Simulation summary

tetragonal Hf3FeRh2 (P4/mmm) by OFR2 → unit-cell volume 98.10 Å³, number of formula units Z 1
Pt2Mo-type VNi2 (Immm) by DFT (r2SCAN) → unit cell volume (6 atoms) 66.60 Å³
Na2PdAgF6 (Fm-3m) by PET-MAD-S 1.6 (machine-learned potential) → volume of the conventional unit cell (Z = 4) 613.4 Å³
cubic Y2ZnAl (Fm-3m) by DFT (r2SCAN) → cell volume V 370.7 Å³, number of formula units Z 4, volume per atom 23.17 Å³
cubic Ti2MoNi (Fm-3m) by EAM (force field) → unit cell volume 250.3 Å³, number of atoms in the cell 16, volume per atom 15.64 Å³
monoclinic PtNiGeSi (Pm) by DFT-PBE → volume of the unit cell (Z = 2) 116.7 Å³
monoclinic ZrTiSi2 (P21/m) by hybrid DFT (HSE06) → volume of the conventional unit cell 128.8 Å³, number of formula units Z 2, volume per atom 16.10 Å³
rhombohedral BaTh3ON4 (R3m) by DFT (r2SCAN) → volume of the unit cell (hexagonal axes, 27 atoms) 485.5 Å³
ScSbO3 (P63mc) by r2SCAN+D4 → unit cell volume 159.9 Å³, number of formula units Z 2
SnGe2SiO8 (Immm) by DFT (LDA) → volume of the conventional unit cell 226.6 Å³, number of formula units Z 2, volume per atom 9.443 Å³
tetragonal sodium orthothiostannate (P-421c) by DFT (LDA) → unit cell volume (Z = 2) 401.9 Å³
MoCSi (I4mm) by PET-OMat-S (machine-learned potential) → volume of the conventional unit cell (Z = 2) 74.86 Å³